Calculated properties

| Formula | Symmetry | Functional | Remark | Mixing energy relative to PbO2 and SiO2 in the P42/mnm structure [meV atom⁻¹] |
|---|---|---|---|---|
| PbSiO4 | I41md | PET-OMAD-S (machine-learned potential) | doubtful: the cell and its end members may not have kept one structure | 193.4 |